Simulation summary

We ran r2SCAN on Mn11Ge8 (Pnma) and found that its net moment per formula unit is 32.62 μB.